Computed values

Within r2SCAN+rVV10, Bi₂CaMg₂ in P3̄m1 is found to have a rms displacement at 298 K (Ca, c) of 0.117 Å, a rms displacement at 298 K (Ca, perpendicular to c) of 0.121 Å, a rms displacement at 298 K (Mg, c) of 0.118 Å, a rms displacement at 298 K (Mg, perpendicular to c) of 0.117 Å, a rms displacement at 298 K (Bi, c) of 0.104 Å and a rms displacement at 298 K (Bi, perpendicular to c) of 0.102 Å. Within r²SCAN, BaFe₂As₂ (Ba122) in I4/mmm is found to have a rms displacement at 298 K (Ba, c) of 0.114 Å, a rms displacement at 298 K (Ba, perpendicular to c) of 0.100 Å, a rms displacement at 298 K (Fe, c) of 0.095 Å, a rms displacement at 298 K (Fe, perpendicular to c) of 0.089 Å, a rms displacement at 298 K (As, c) of 0.091 Å and a rms displacement at 298 K (As, perpendicular to c) of 0.088 Å. γ-InSe in R3m was studied in r2SCAN+rVV10, where its rms displacement at 298 K (In, c) equals 0.149 Å, its rms displacement at 298 K (In, perpendicular to c) equals 0.126 Å, its rms displacement at 298 K (Se, c) equals 0.150 Å and its rms displacement at 298 K (Se, perpendicular to c) equals 0.118 Å. Cl₄K₃NO₃Zn in Pnma was studied in r²SCAN, where its rms displacement at 298 K (O, a) equals 0.162 Å, its rms displacement at 298 K (O, b) equals 0.174 Å and its rms displacement at 298 K (O, c) equals 0.201 Å.